SrCuSeF (P4/nmm) by DFT-r2SCAN -> volume of the unit cell 145.4 Å³, number of atoms in the cell 8
Li₂Ca₂O₃ (No. 166) by PBE0 -> volume of the unit cell (hexagonal axes, Z = 3) 239.4 Å³, volume per atom 11.40 Å³